formula	space group	theory	result
monoclinic V2Ca3Na2F12	#12	r2SCAN+U	volume of the conventional unit cell (Z = 2) 525.2 Å³
triclinic Ag4P3Se4	#2	r²SCAN	cell volume (Z = 2) 517.0 Å³
tetragonal AlNaSiSe4	#82	r²SCAN	volume of the unit cell 368.4 Å³; number of atoms in the cell 14
tetragonal GaFe2La5	#140	r²SCAN	cell volume 896.0 Å³; number of atoms in the cell 32
rhombohedral Bi2BaS4	#166	rVV10	unit-cell volume (hexagonal axes) 597.7 Å³; number of formula units Z 3; volume per atom 28.46 Å³
orthorhombic InAgCs2Br3Cl3	#42	GGA-PBEsol	unit-cell volume 1210 Å³; number of formula units Z 4
tetragonal Li2AuAsS4	#111	WC	volume of the unit cell (8 atoms) 167.1 Å³; volume per atom 20.89 Å³
tetragonal Al2PtEuGe	#107	r²SCAN	unit-cell volume 195.4 Å³; number of atoms in the cell 10
monoclinic W4SeS2Te5	#8	rev-vdW-DF2	unit cell volume 558.2 Å³; number of formula units Z 2
orthorhombic AsPO4	#63	r²SCAN	unit cell volume (24 atoms) 313.5 Å³
tetragonal GaZn2Pd4Mg	#123	r²SCAN	volume of the conventional unit cell 115.7 Å³; number of atoms in the cell 8
Zr3S5Te	P3m1	vdW-DF3-opt1	unit cell volume (9 atoms) 209.0 Å³; volume per atom 23.23 Å³